Calculations on Y5ScRh6 in Cmmm with r2SCAN meta-GGA yield a states at the Fermi level of 0.40 per eV per atom. With r2SCAN and r2SCAN+rVV10, we obtain for SrAl2Te4 in I422 (remark: signs depend on the cell's orientation) an electrons' part of the Pockels coefficient (r41) of 0.00 pm/V.